Crystal  Symmetry  Theory  Remark  Result
In₄PAs₂Sb  Pmm2  GFN1-xTB (tight binding)  -  cell volume V (8 atoms) 232.3 Å³
TaHf2S4TeSe  Cm  r²SCAN+rVV10  -  cell volume V 420.3 Å³; number of formula units Z 2; volume per atom 23.35 Å³
Ag₃Br₄Cl  Cm  GGA-PBEsol  -  cell volume V (16 atoms) 416.0 Å³; volume per atom 26.00 Å³
Li₂TeSeO₆F₂  Cm  HSE06+D3(BJ)  -  cell volume V (Z = 2) 334.6 Å³
In₃Ga₃Al₂P₂As₆  C2  GGA-PBEsol  -  cell volume V 766.9 Å³; number of atoms in the cell 32; volume per atom 23.97 Å³
CrSiO₃  Pmma  rev-vdW-DF2  not the ground state  cell volume V (Z = 2) 122.7 Å³
sodium oxide (NaO)  P4₂/mmc  GGA-PBEsol  -  cell volume V 64.03 Å³; number of atoms in the cell 4
Ga₄SSe₃Te₂  R3m  r²SCAN+D3(BJ)  -  cell volume V (hexagonal axes) 687.4 Å³; number of atoms in the cell 30
Pd  -  TPSS  -  cell volume V (4 atoms) 59.47 Å³
δ-TaN  Fm-3m  GGA-PBEsol  -  cell volume V 83.99 Å³; number of atoms in the cell 8; volume per atom 10.50 Å³
Fe4Se3F5  Cmcm  GGA-PBEsol  not the ground state  cell volume V (Z = 4) 753.4 Å³
intermetallic PtAg₃  I4/mmm  SOGGA  -  cell volume V 127.1 Å³; number of formula units Z 2
lead iodide (PbI₂)  Cmmm  GGA-PBE  -  cell volume V 1426 Å³; number of atoms in the cell 30
Mg₂Cd₄S₃Se₃  P3m1  PBEsol+D3  -  cell volume V (Z = 1) 299.7 Å³; volume per atom 24.98 Å³
Cs2CoS2F  P-3m1  GGA-PBEsol  -  cell volume V 126.6 Å³; number of atoms in the cell 6
barium yttrium zinc sulfide (BaY₂ZnS₅)  I4/mcm  r²SCAN  -  cell volume V (36 atoms) 801.4 Å³
aluminum indium gallium nitride (AlIn₆GaN₈)  P3m1  GGA-PBEsol  -  cell volume V 229.2 Å³; number of formula units Z 1
calcium magnesium sulfide (CaMgS₂)  P4/mmm  GGA-PBEsol  -  cell volume V (Z = 1) 80.43 Å³
Pd2Cl5F3  Cm  GGA-PBEsol  -  cell volume V (Z = 2) 373.6 Å³; volume per atom 18.68 Å³
thallium iron sulfide (TlFeS₂)  C2/m  MS0  not the ground state; doubtful  cell volume V 362.7 Å³; number of formula units Z 4
intermetallic V₄PdAu₃Ni₁₆  P-43m  GGA-PBEsol  -  cell volume V (24 atoms) 280.8 Å³
lead zinc sulfide (PbZn₆S₇)  R3m  r²SCAN  -  cell volume V (hexagonal axes) 890.5 Å³; number of formula units Z 3; volume per atom 21.20 Å³
intermetallic MgRuGa  Amm2  HISS  -  cell volume V (Z = 4) 174.1 Å³; volume per atom 14.50 Å³
Co₃O₂(BO₃)  Pbam  HSE  -  cell volume V (36 atoms) 327.6 Å³